Computed values

Formula	Space group	Case	Theory	Remark	Result
LaMgIrIn3	Pmma	-	r2SCAN	-	CIE L* 81; a* value -3; CIELAB b* (+ yellow, − blue) 6; CIE 1976 a,b chroma 7
Y4Ag3Zn	Pmm2	-	r2SCAN	-	volume per atom 24.4 Å3/atom
RaY2Si2O7F2	P-1	-	r2SCAN	-	nearest-neighbour bond length d(Si–O) 1.60 angstrom; nearest-neighbour bond length d(Y–F) 2.19 angstrom; nearest-neighbour bond length d(Y–O) 2.22 angstrom; nearest-neighbour bond length d(Ra–F) 2.67 angstrom
Y2VPt3Si4	P-4m2	-	r2SCAN	-	d ln μ/d ln V of the magnetic moment μ 1.23; bulk modulus (K) 154 GPa
ReBrCl6	C2/c	-	r2SCAN+rVV10	-	magnetization M 0.00 μ_B/atom
AcGa3(BO3)4	R32	-	r2SCAN	-	ΔH_f -2.58 eV per atom
Sc7Au3N2	Cmmm	-	r2SCAN	-	bare intraband plasma frequency ħω_p 2.37 eV; minimum unscreened ħω_p over polarizations 1.58 eV; lowest plasmon excitation energy 12.68 eV; solar absorptivity of the opaque material 53 %; daylight transmittance of a 10 nm film 32 %; width of the photon-energy range with hyperbolic dispersion 0.00 eV
Zr2TiPt4Si4	Immm	-1.2% uniaxial strain along [010]	r2SCAN	-	volume per atom 16.0 Å3/atom
pyrochlore Mn2In2O7	-	-	r2SCAN+U	-	magnetization M 0.55 μ_B/atom
α-Bi2O3	P21/c	-	PBEsol	-	avg. distance from Bi to its 5 NNs 2.324 angstrom
SrAgP	P63/mmc	-	WC	doubtful: the gap is so narrow that the bands may be crossed or inverted	computed E_gap 0.05 eV
ZnIn2SnO6	R3	(10-14) surface	r2SCAN+rVV10	-	surface energy σ 1.49 J/m²
Mo(110) [Im-3m]/BaO(100) [Fm-3m] junction	-	-	r2SCAN+rVV10	-	shortest interfacial contact distance 1.92 angstrom; interface dipole barrier 3.72 eV
YZn3Ga2	C2/m	-	r2SCAN	-	Ga 4p orbital occupancy per atom 3.1; barycentre of the filled part of the Ga 4p band referenced to the Fermi energy -3.20 eV
ReCoBe	Imma	-	r2SCAN	-	computed E_gap 0.00 eV
HfZrO4	P21	point defect Zr_i, defect formation energy minimized over growth conditions	r2SCAN with HSE06 band edges	further charges may be stable	E_form at the VBM (q = +3) -5.88 eV; E_form at the VBM (q = +2) -2.33 eV; E_form at the VBM (q = +1) 1.40 eV; E_form at the VBM (q = 0) 5.40 eV